Simulation summary

tetragonal BaSr2SiO5 (I4/mcm) by DFT (r2SCAN) -> unit cell volume (36 atoms) 535.3 Å³
orthorhombic InBNP (Pmc21) by DFT (r2SCAN) -> unit cell volume 110.4 Å³, number of formula units Z 2
B11 TiAg (P4/nmm) by WC -> unit cell volume 66.52 Å³, number of atoms in the cell 4
hexagonal platinum silicide (Pt2Si3) (P63/mmc) by DFT (PBE) -> cell volume V (Z = 2) 162.4 Å³